According to r²SCAN, the (112̄0) face of LaPd₅ (P6/mmm, hexagonal) has a surface energy of 1.4 J/m2.